optB88-vdW predicts that LaPdPb2 (P4/mmm) has a unit cell volume of 109.1 Å³, a number of atoms in the cell of 4 and a volume per atom of 27.26 Å³.
PBEsol+D3 predicts that ilmenite-type KSbO3 has a unit cell volume (hexagonal axes) of 467.9 Å³, a number of formula units Z of 6 and a volume per atom of 15.60 Å³.
MACE-MPA-0 (machine-learned potential) gives lutetium gallium oxide (LuGaO3) (No. 167) a unit cell volume (hexagonal axes) of 328.9 Å³ and a number of atoms in the cell of 30.
r²SCAN+rVV10 predicts that barium calcium silicide (BaCaSi) (No. 62) has a unit cell volume of 391.1 Å³ and a number of formula units Z of 4.
TPSS predicts that Zr3Si3N8 (R3) has a unit cell volume (hexagonal axes) of 498.6 Å³ and a number of formula units Z of 3.
PET-MAD-S 1.6 (machine-learned potential) predicts that Ga5B3P8 (R3m) has a unit cell volume (hexagonal axes) of 809.5 Å³ and a number of formula units Z of 3.
DFT-HSE06 predicts that barium fluoride (BaF2) (No. 11) has a unit cell volume of 462.2 Å³ and a number of atoms in the cell of 24.
rigid-ion Morse (force field) predicts that magnesium zinc oxide (MgZn3O4) (No. 7) has a unit cell volume of 188.3 Å³ and a number of formula units Z of 2.